First-principles data

- Sc3AsTe2 (C2/m): r2SCAN meta-GGA wavelength of the dip in R(λ) 660 nm, reflectivity at the dip wavelength 26 %
- Ti3NbGa2 (P-3m1): r2SCAN meta-GGA Ti 3d contribution to N(EF) in states per eV per Ti atom 0.91, Nb 4d contribution to N(EF) in states per eV per Nb atom 0.81, Ga 4s contribution to N(EF) in states per eV per Ga atom 0.014, Ga 4p contribution to N(EF) in states per eV per Ga atom 0.15
- Ca2Pd3Al9 (Cmcm): r2SCAN meta-GGA Ca 3d contribution to N(EF) in states per eV per Ca atom 0.27, Pd 4d contribution to N(EF) in states per eV per Pd atom 0.062, Al 3p contribution to N(EF) in states per eV per Al atom 0.14
- GaSiSe (R-3m), (0001) surface, ending in Se over Ga, from the bulk band edges: r²SCAN+rVV10 CBM depth below vacuum 4.0 eV
- CsNaCuP (P2_1/m), Si dopant on a P site (Si_P), substitution level 1/8: DFT-LDA (remark: doubtful: the moment doesn't fit the electron count, so bands are partly filled on this k-mesh) calculated width of the largest electronic gap close to EF 0.359 eV, calculated energy separation between the highest filled and lowest empty states 0.000 eV
- ZnAlON (Pmc2_1): r²SCAN shifted to the HSE06 gap static refractive index n(0) 1.98, optical dielectric constant 3.90, real refractive index (589 nm) 2.03, Δn (long-wavelength limit) 0.021, birefringence (λ = 589 nm) 0.012, lowest photon energy with direct absorption coefficient α_dir ≥ 1 μm⁻¹ 2.88 eV
- YBiO2I2 (P4mm), +3% (001) biaxial strain, out-of-plane dimension fixed: HSE06+D3(BJ) frequency of the lowest Γ-point optical mode (negative values denote imaginary frequencies) 32.41 cm-1
- C2H8NCl (P2_1/m): r²SCAN+rVV10 Cl 3p PDOS per atom integrated over occupied states 5.7, centroid of the occupied Cl 3p PDOS (E_VBM = 0) -0.41 eV
- CaZrNb2O8 (I-4m2): HSE06+BSE binding energy of the lowest Q = 0 exciton 0.573 eV, spectral reflectance at 589 nm 12.72 %, real refractive index (589 nm) 2.109
- TaVO5 (P21/c), holes: r²SCAN + SOC largest ratio of power factor to scattering time at 300 K 12 ×10¹⁰ W/(m K² s), largest ratio of power factor to scattering time at 600 K 17 ×10¹⁰ W/(m K² s), largest ratio of power factor to scattering time at 900 K 18 ×10¹⁰ W/(m K² s)
- RbMnCl2Br (I4/mcm), neutral Br-on-Mn antisite, 40-atom cell: DFT (PBEsol) (remark: doubtful) calculated energy separation between the highest filled and lowest empty states 0.049 eV
- Mg4B6O13 (I-43m): r²SCAN shifted to the HSE06 gap lowest photon energy with direct absorption coefficient α_dir ≥ 10 μm⁻¹ 7.65 eV, direct optical absorption coefficient α at λ = 589 nm 0.00 per μm, η_max of an ideal 0.5 μm thick solar cell (direct transitions only) 0.0 %